GePtTb in Pnma was studied in r2SCAN meta-GGA, where its average Tb Bader charge equals 1.67 e, its average Pt Bader charge equals -1.46 e and its average Ge Bader charge equals -0.21 e.
Within r2SCAN meta-GGA, gasparite-(La) (AsLaO₄) is found to have a single-crystal elastic constant C44 of 43.5 GPa, a single-crystal elastic constant C55 of 38.6 GPa, a single-crystal elastic constant C66 of 38.6 GPa, a single-crystal elastic constant C15 of 1.7 GPa, a single-crystal elastic constant C25 of -11.6 GPa and a single-crystal elastic constant C35 of -9.5 GPa.
Within PET-OMat-S (machine-learned potential), Ba4ZnCd in Cmmm (-1.5% biaxial strain in the (001) plane) is found to have a mean atomic volume of 44.8 A^3/atom.
Within HLE17, B₄CO₄ in I4̄ is found to have a harmonic average of the effective mass of holes over crystal directions of 1.890 mₑ.